r2SCAN+U gives MgMo2O2(PO4)2 [P-1] (at 300 K) a cutoff frequency for 50% of the phonon heat transport in 100 nm grains of 102 1/cm and a cutoff frequency for 90% of the phonon heat transport in 100 nm grains of 245 1/cm.